According to r2SCAN, Mo2W3Nb3 (space group Cmm2) has a density of 12.85 g/cm³, a mean distance to the nearest neighbour of 2.749 Å, a lattice constant a of 3.200 Å, a lattice constant b of 4.532 Å, a lattice constant c of 18.22 Å and a mean distance from the Nb site to its first shell of neighbours of 2.954 Å.
At the r2SCAN level, Cu2Ti3 (space group I4/mmm) shows a computed band gap of 0.00 eV.
According to r²SCAN with HSE06 band edges, a vacancy on the K sublattice (VK) in TaSmNaKO5 (space group P4/nmm) (remark: further charges may be stable) has a unpaired electrons (charge 0) of 1 and a unpaired electrons (charge -1) of 0.00.
According to r2SCAN, ScAu2In (space group Fm-3m) has a resistivity rise at 300 K of 0.34 % per K, a resistivity at 77 K of 5.1 μΩ cm, a resistivity of 8nm wire along best of three axes at 300 K of 33 μΩ cm, a current weighted mean free path at 300 K of 5.3 nm, a Drude lifetime at 300 K of 5.7 fs and an electronic thermal conductivity by Wiedemann Franz at 300 K of 32 W/(m K).
According to r2SCAN, a random alloy of Ag0.1Cu0.9AlO2 (space group R-3m) has a mean nearest neighbour distances (Ag–O) of 2.03 Å and a mean nearest neighbour distances (Cu–O) of 1.87 Å.
According to HSE06, a neutral Sn-on-Ag antisite in Ag3Sn (space group P63/mmc) (24-atom cell) has a density of states within about 0.4 eV of the Fermi level of 0.233 states/eV per atom.
According to r2SCAN, MgBiO3 (space group R-3) has an energy of formation of -1.75 eV/atom.
According to r2SCAN, GaCu2LaSi (space group P4/nmm) has a states at the Fermi level of 0.40 per eV per atom.
According to r²SCAN+rVV10, CdBaS2 (space group Pmc21) has a shear modulus of 21 GPa and a Young's modulus of 55 GPa.
At the r²SCAN+rVV10 level, the (111) surface of CuNb3O8 (space group C2/m) (remark: a learned potential puts a cut that couldn't be used 0.19 J/m² lower) shows a surface semilocal electron affinity of 5.20 eV and a surface semilocal ionisation energy of 6.03 eV.
At the PBE0 level, a Hf–N defect pair (HfZr–NO) in monoclinic ZrO2 shows a transition level above valence band (+4/+2) of 1.85 eV and a transition level above valence band (+2/-1) of 2.21 eV.
According to r²SCAN+rVV10, VMo2Se2S4 (space group P3m1) has a density of 5.05 g/cm³.